cubic AlCu₂Pt (space group Fm-3m); GGA-PBEsol; unit cell volume (16 atoms) 207.6 Å³
trigonal O₆Si₂Ti (space group P-3m1); GGA-PBEsol; unit cell volume 75.06 Å³; number of formula units Z 1
trigonal CTi₂ (space group P-3m1); HSE; unit cell volume 39.29 Å³; number of atoms in the cell 3
rhodochrosite (CMnO₃); GGA-PBEsol (remark: not the ground state); unit cell volume (hexagonal axes, Z = 6) 302.8 Å³; volume per atom 10.09 Å³
orthorhombic CrRb₃Se₄ (space group Pnma); r2SCAN+rVV10; unit cell volume 1040 Å³; number of atoms in the cell 32; volume per atom 32.50 Å³
tetragonal AsMnMo (space group P4/nmm); revTPSS (remark: not the ground state; doubtful); unit cell volume (Z = 2) 92.76 Å³
tetragonal CdHf₄Rh (space group P4/mmm); PET-MAD-S 1.6 (machine-learned potential); unit cell volume 120.7 Å³; number of formula units Z 1; volume per atom 20.12 Å³
orthorhombic Al₂Ge₂Sr₃ (space group Immm); r²SCAN; unit cell volume 396.6 Å³; number of atoms in the cell 14